DFT results

At the GGA-PBEsol level, half-Heusler HfNiSi shows a cell volume V of 187.2 Å³ and a number of atoms in the cell of 12.

According to HISS, Mg4LaAl3 (P4/mmm) has a cell volume V (8 atoms) of 192.9 Å³.

At the r²SCAN level, Mn2GeSe4 (I-42m) shows a cell volume V (Z = 2) of 369.3 Å³.

According to r²SCAN, Sr2HfTe4 (Pbam) has a cell volume V of 494.3 Å³ and a number of formula units Z of 2.